Calculations on NbW3Be8 (space group P3m1) with r2SCAN yield an average QTAIM atomic volume of Nb of 14.2 Å³, an average QTAIM atomic volume of W of 21.9 Å³ and an average QTAIM atomic volume of Be of 6.0 Å³.
Calculations on TiReSeTe3 (space group P3m1) (on the lattice of TiZrSeTe3) with r²SCAN+rVV10 yield a mean distance to the closest neighbouring atom of 2.727 Å and an average Re-site bond length (6 nearest neighbors) of 2.671 Å.
Calculations on Ta2Ru5Si (space group Pbam) with r2SCAN (remark: metallic, and in good metals electrons carry most of the heat) yield a bulk-to-shear modulus ratio of 2.17, a longitudinal wave speed c_L of 5.98 km s⁻¹, a transverse elastic wave velocity v_t of 3.19 km s⁻¹, an average elastic wave velocity v_m of 3.57 km s⁻¹, a Debye characteristic temperature of 438 K and a glass limit of κ_lat of 1.2 W m⁻¹ K⁻¹.
With HSE06, we obtain for VCuNi (space group P-6m2) (on the lattice of VPtNi) a calculated electronic band gap of 0.00 eV.
With HSE06 with r²SCAN's spin-orbit shift, we obtain for a ZrSeS/WTe2 heterobilayer (remark: unreliable, as it has next to no gap) a calculated band gap E_g of WTe2 of 1.139 eV and a calculated band gap E_g of ZrSeS of 1.376 eV.
Calculations on a film of Ta3B2(100) [P4/mbm] on SiO2(001) [P4_12_12], coincidence cell 2 with r²SCAN+rVV10 yield a d_min (film–substrate) of 1.93 Å.
Calculations on LiAu2Ga2 (space group P-3m1) with r²SCAN+rVV10 yield a calculated electronic band gap of 0.00 eV.
With r²SCAN+rVV10, we obtain for ordered Hf0.5Zr0.5Bi2 (space group P2/m) an interlayer distance in the bulk crystal of 8.76 Å and a shortest interatomic distance between layers of 4.25 Å.
With HSE06 + spin-orbit coupling, we obtain for electrons in AgSO3F (space group P21) a peak τ-scaled power factor σS²/τ at 900 K of 16 ×10¹⁰ W/(m K² s).
With r²SCAN+rVV10, we obtain for a film of Nb(100) [Im-3m] on Sr3SiO(010) [Pnma] a d_min (film–substrate) of 2.15 Å and a potential step due to the interface dipole of 1.80 eV.
Calculations on Sb2F7 (space group P2_1/m) with r²SCAN+rVV10 yield an electron effective mass m* of 2.60 m0.
Calculations on NaSrTaS4 (space group P2_1/m) with r²SCAN+rVV10 yield a first-neighbor distance r(Ta–S) of 2.25 Å, a first-neighbor distance r(Na–S) of 2.94 Å and a first-neighbor distance r(Sr–S) of 2.96 Å.
Calculations on Al2O3 (space group Pnnm) with r2SCAN yield a lattice parameter a of 4.615 Å, a lattice parameter b of 9.609 Å, a cell length c of 2.994 Å, a mass per unit volume of 2.550 g/cc and a mean distance to the closest neighbouring atom of 1.722 Å. In experiments on Al2O3 (hexagonal close-packed oxygen (corundum), R-3c), the density is 3.96 g/cm³.
Calculations on Eu2H2IBr (space group P4mm) with r²SCAN+rVV10 yield an E above hull of 5 meV per atom, an energy of cohesion of 3.53 eV/atom, a mass per unit volume of 6.36 g/cc and a formation energy per atom including spin-orbit coupling of -1.455 eV/atom.
With GW (G0W0@r²SCAN), we obtain for SrCuSF (space group P4/nmm) a quasiparticle residue at the top of the valence band of 0.73 and a Z factor at the conduction band edge of 0.81.
Calculations on Zr2CoRu (space group P4/mmm) with r2SCAN yield an average Bader charge of Zr of 1.45 e, an average Bader charge of Co of -1.11 e and an average Bader charge of Ru of -1.79 e.